Computed values

HSE06 with spin–orbit coupling gives electron transport in monoclinic N<sub>2</sub>NiSe<sub>2</sub> (C2/m, #12) a Seebeck coefficient at 600 K (doping 1e+18 per cm³) of -45 μV/K, a Seebeck coefficient at 600 K (doping 1e+19 per cm³) of -192 μV/K, a Seebeck coefficient at 600 K (doping 1e+20 per cm³) of -354 μV/K and a Seebeck coefficient at 600 K (doping 1e+21 per cm³) of -175 μV/K.
HSE06 with spin–orbit coupling gives hole transport in trigonal K<sub>1.5</sub>Na<sub>0.5</sub>SeO<sub>4</sub> (remark: The holes are so heavy that they may hop rather than move in bands, which the calculation assumes) a Seebeck coefficient at 600 K (doping 1e+18 per cm³) of 874 μV/K, a Seebeck coefficient at 600 K (doping 1e+19 per cm³) of 675 μV/K, a Seebeck coefficient at 600 K (doping 1e+20 per cm³) of 477 μV/K and a Seebeck coefficient at 600 K (doping 1e+21 per cm³) of 279 μV/K.
r2SCAN with spin–orbit coupling predicts that electron transport in rhombohedral MgGeF<sub>6</sub> (magnesium hexafluorogermanate) (R-3, #148) has a Seebeck coefficient at 600 K (doping 1e+18 per cm³) of -529 μV/K, a Seebeck coefficient at 600 K (doping 1e+19 per cm³) of -332 μV/K, a Seebeck coefficient at 600 K (doping 1e+20 per cm³) of -151 μV/K and a Seebeck coefficient at 600 K (doping 1e+21 per cm³) of -41 μV/K.
r2SCAN with spin–orbit coupling predicts that electron transport in orthorhombic Ba<sub>2</sub>F<sub>6</sub>Zn (Cmce, #64) has a Seebeck coefficient at 600 K (doping 1e+18 per cm³) of -522 μV/K, a Seebeck coefficient at 600 K (doping 1e+19 per cm³) of -326 μV/K, a Seebeck coefficient at 600 K (doping 1e+20 per cm³) of -147 μV/K and a Seebeck coefficient at 600 K (doping 1e+21 per cm³) of -40 μV/K.
r2SCAN with spin–orbit coupling gives hole transport in hexagonal Ba<sub>4</sub>Nb<sub>2</sub>O<sub>9</sub> (P6<sub>3</sub>/m, #176) (remark: The holes are so heavy that they may hop rather than move in bands, which the calculation assumes) a Seebeck coefficient at 600 K (doping 1e+18 per cm³) of 808 μV/K, a Seebeck coefficient at 600 K (doping 1e+19 per cm³) of 609 μV/K, a Seebeck coefficient at 600 K (doping 1e+20 per cm³) of 411 μV/K and a Seebeck coefficient at 600 K (doping 1e+21 per cm³) of 211 μV/K.
HSE06 with spin–orbit coupling gives electrons in BeCdSi2As4 (I-4) a Seebeck coefficient at 600 K (doping 1e+18 per cm³) of -626 μV/K, a Seebeck coefficient at 600 K (doping 1e+19 per cm³) of -428 μV/K, a Seebeck coefficient at 600 K (doping 1e+20 per cm³) of -238 μV/K and a Seebeck coefficient at 600 K (doping 1e+21 per cm³) of -98 μV/K.
r2SCAN with spin–orbit coupling predicts that holes in CsBa2Nb3O10 (P4/mmm) has a Seebeck coefficient at 600 K (doping 1e+18 per cm³) of 718 μV/K, a Seebeck coefficient at 600 K (doping 1e+19 per cm³) of 520 μV/K, a Seebeck coefficient at 600 K (doping 1e+20 per cm³) of 325 μV/K and a Seebeck coefficient at 600 K (doping 1e+21 per cm³) of 154 μV/K.
r2SCAN with spin–orbit coupling gives electron transport in cubic Tl<sub>3</sub>TaSe<sub>4</sub> (thallium tantalum selenide) (I-43m, #217) a Seebeck coefficient at 600 K (doping 1e+18 per cm³) of -642 μV/K, a Seebeck coefficient at 600 K (doping 1e+19 per cm³) of -445 μV/K, a Seebeck coefficient at 600 K (doping 1e+20 per cm³) of -260 μV/K and a Seebeck coefficient at 600 K (doping 1e+21 per cm³) of -124 μV/K.
r2SCAN with spin–orbit coupling predicts that electron transport in orthorhombic BiIO<sub>2</sub>Sr (Cmcm, #63) has a Seebeck coefficient at 600 K (doping 1e+18 per cm³) of -650 μV/K, a Seebeck coefficient at 600 K (doping 1e+19 per cm³) of -451 μV/K, a Seebeck coefficient at 600 K (doping 1e+20 per cm³) of -254 μV/K and a Seebeck coefficient at 600 K (doping 1e+21 per cm³) of -75 μV/K.
r2SCAN with spin–orbit coupling predicts that electron transport in triclinic Al<sub>2</sub>Ru<sub>3</sub>Si<sub>3</sub> (P-1, #2) (remark: The undoped crystal's own electrons and holes change the coefficient by 10 μV/K or more up to 10¹⁸ per cm³ at 300 K, up to 10²⁰ at 600 K and up to 10²⁰ at 900 K, and the second set's often at heavier doping and lower temperature too. Those values, of which some even have their sign reversed, hang on the gap, and on giving electrons and holes the same relaxation time. HSE06 gives these bands a gap of 0.60 eV) has a Seebeck coefficient at 600 K (doping 1e+18 per cm³) of 151 μV/K, a Seebeck coefficient at 600 K (doping 1e+19 per cm³) of 5 μV/K, a Seebeck coefficient at 600 K (doping 1e+20 per cm³) of -255 μV/K and a Seebeck coefficient at 600 K (doping 1e+21 per cm³) of -132 μV/K.
r2SCAN with spin–orbit coupling gives hole transport in monoclinic BaGaLaS<sub>4</sub> (P2<sub>1</sub>/m, #11) a Seebeck coefficient at 600 K (doping 1e+18 per cm³) of 622 μV/K, a Seebeck coefficient at 600 K (doping 1e+19 per cm³) of 424 μV/K, a Seebeck coefficient at 600 K (doping 1e+20 per cm³) of 230 μV/K and a Seebeck coefficient at 600 K (doping 1e+21 per cm³) of 62 μV/K.
HSE06 with spin–orbit coupling gives hole transport in monoclinic ordered Sr<sub>0.2</sub>Ca<sub>0.8</sub>Se (C2/m, #12) a Seebeck coefficient at 600 K (doping 1e+18 per cm³) of 575 μV/K, a Seebeck coefficient at 600 K (doping 1e+19 per cm³) of 377 μV/K, a Seebeck coefficient at 600 K (doping 1e+20 per cm³) of 190 μV/K and a Seebeck coefficient at 600 K (doping 1e+21 per cm³) of 64 μV/K.
r2SCAN with spin–orbit coupling predicts that hole transport in orthorhombic PdPS (palladium phosphide sulfide) (Pbcn, #60) (remark: The undoped crystal's own electrons and holes change the coefficient by 10 μV/K or more up to 10¹⁹ per cm³ at 900 K, and the second set's often at heavier doping and lower temperature too. Those values, of which some even have their sign reversed, hang on the gap, and on giving electrons and holes the same relaxation time. r2SCAN usually makes a gap too narrow. HSE06 gives these bands a gap of 1.80 eV) has a Seebeck coefficient at 600 K (doping 1e+18 per cm³) of 765 μV/K, a Seebeck coefficient at 600 K (doping 1e+19 per cm³) of 570 μV/K, a Seebeck coefficient at 600 K (doping 1e+20 per cm³) of 371 μV/K and a Seebeck coefficient at 600 K (doping 1e+21 per cm³) of 169 μV/K.
HSE06 with spin–orbit coupling gives electron transport in orthorhombic B<sub>2</sub>BaBe<sub>2</sub>O<sub>6</sub> (Fddd, #70) a Seebeck coefficient at 600 K (doping 1e+18 per cm³) of -519 μV/K, a Seebeck coefficient at 600 K (doping 1e+19 per cm³) of -324 μV/K, a Seebeck coefficient at 600 K (doping 1e+20 per cm³) of -165 μV/K and a Seebeck coefficient at 600 K (doping 1e+21 per cm³) of -81 μV/K.
HSE06 with spin–orbit coupling gives holes in Li3AsO4 (Pmn21) a Seebeck coefficient at 600 K (doping 1e+18 per cm³) of 833 μV/K, a Seebeck coefficient at 600 K (doping 1e+19 per cm³) of 634 μV/K, a Seebeck coefficient at 600 K (doping 1e+20 per cm³) of 437 μV/K and a Seebeck coefficient at 600 K (doping 1e+21 per cm³) of 248 μV/K.
HSE06 with spin–orbit coupling gives electron transport in tetragonal Cu<sub>2</sub>O<sub>2</sub>Se<sub>2</sub>Sr<sub>2</sub>Zn (I4/mmm, #139) a Seebeck coefficient at 600 K (doping 1e+18 per cm³) of -374 μV/K, a Seebeck coefficient at 600 K (doping 1e+19 per cm³) of -187 μV/K and a Seebeck coefficient at 600 K (doping 1e+20 per cm³) of -59 μV/K.
r2SCAN with spin–orbit coupling gives hole transport in monoclinic LaNbO<sub>6</sub>Ti (C2, #5) a Seebeck coefficient at 600 K (doping 1e+18 per cm³) of 802 μV/K, a Seebeck coefficient at 600 K (doping 1e+19 per cm³) of 604 μV/K, a Seebeck coefficient at 600 K (doping 1e+20 per cm³) of 406 μV/K and a Seebeck coefficient at 600 K (doping 1e+21 per cm³) of 215 μV/K.
r2SCAN with spin–orbit coupling predicts that holes in Rb2SiF6 (Fm-3m) (remark: The holes are so heavy that they may hop rather than move in bands, which the calculation assumes) has a Seebeck coefficient at 600 K (doping 1e+18 per cm³) of 900 μV/K, a Seebeck coefficient at 600 K (doping 1e+19 per cm³) of 701 μV/K, a Seebeck coefficient at 600 K (doping 1e+20 per cm³) of 503 μV/K and a Seebeck coefficient at 600 K (doping 1e+21 per cm³) of 303 μV/K.
r2SCAN with spin–orbit coupling predicts that hole transport in orthorhombic CaO<sub>2</sub>Zn (Pnma, #62) has a Seebeck coefficient at 600 K (doping 1e+18 per cm³) of 772 μV/K, a Seebeck coefficient at 600 K (doping 1e+19 per cm³) of 574 μV/K, a Seebeck coefficient at 600 K (doping 1e+20 per cm³) of 376 μV/K and a Seebeck coefficient at 600 K (doping 1e+21 per cm³) of 182 μV/K.
HSE06 with spin–orbit coupling gives holes in CaRh2O4 (Pnma) (remark: The holes are so heavy that they may hop rather than move in bands, which the calculation assumes) a Seebeck coefficient at 600 K (doping 1e+18 per cm³) of 825 μV/K, a Seebeck coefficient at 600 K (doping 1e+19 per cm³) of 626 μV/K, a Seebeck coefficient at 600 K (doping 1e+20 per cm³) of 428 μV/K and a Seebeck coefficient at 600 K (doping 1e+21 per cm³) of 233 μV/K.
r2SCAN with spin–orbit coupling predicts that electrons in Ag6MgF8 (R-3) (remark: The undoped crystal's own electrons and holes change the coefficient by 10 μV/K or more up to 10¹⁸ per cm³ at 900 K, and the second set's often at heavier doping and lower temperature too. Those values hang on the gap, and on giving electrons and holes the same relaxation time. r2SCAN usually makes a gap too narrow. HSE06 gives these bands a gap of 2.28 eV) has a Seebeck coefficient at 600 K (doping 1e+18 per cm³) of -498 μV/K, a Seebeck coefficient at 600 K (doping 1e+19 per cm³) of -303 μV/K and a Seebeck coefficient at 600 K (doping 1e+20 per cm³) of -128 μV/K.
HSE06 with spin–orbit coupling predicts that electron transport in orthorhombic SiO<sub>2</sub> (silicon(IV) oxide) (Ibam, #72) has a Seebeck coefficient at 600 K (doping 1e+18 per cm³) of -495 μV/K, a Seebeck coefficient at 600 K (doping 1e+19 per cm³) of -300 μV/K and a Seebeck coefficient at 600 K (doping 1e+20 per cm³) of -125 μV/K.
HSE06 with spin–orbit coupling gives hole transport in tetragonal ordered Cd<sub>0.8</sub>Zn<sub>0.2</sub>O (I4, #79) a Seebeck coefficient at 600 K (doping 1e+18 per cm³) of 828 μV/K, a Seebeck coefficient at 600 K (doping 1e+19 per cm³) of 630 μV/K, a Seebeck coefficient at 600 K (doping 1e+20 per cm³) of 432 μV/K and a Seebeck coefficient at 600 K (doping 1e+21 per cm³) of 238 μV/K.
r2SCAN with spin–orbit coupling gives electron transport in orthorhombic AgBa<sub>2</sub>Si<sub>3</sub> (Fddd, #70) (remark: The undoped crystal's own electrons and holes change the coefficient by 10 μV/K or more up to 10¹⁹ per cm³ at 300 K, up to 10²⁰ at 600 K and up to 10²⁰ at 900 K, and the second set's often at heavier doping and lower temperature too. Those values hang on the gap, and on giving electrons and holes the same relaxation time. r2SCAN usually makes a gap too narrow) a Seebeck coefficient at 600 K (doping 1e+18 per cm³) of -54 μV/K, a Seebeck coefficient at 600 K (doping 1e+19 per cm³) of -65 μV/K, a Seebeck coefficient at 600 K (doping 1e+20 per cm³) of -146 μV/K and a Seebeck coefficient at 600 K (doping 1e+21 per cm³) of -101 μV/K.